When Rb2Zr6O13 in C2/m is calculated with DFT-r2SCAN, the n(Rb 4p) per atom summed over filled states is 6.0, the occupied Rb 4p band centre relative to the VBM is -8.55 eV, the n(Zr 4d) per atom summed over filled states is 1.8, the occupied Zr 4d band centre relative to the VBM is -2.60 eV, the n(O 2p) per atom summed over filled states is 4.9 and the occupied O 2p band centre relative to the VBM is -1.68 eV.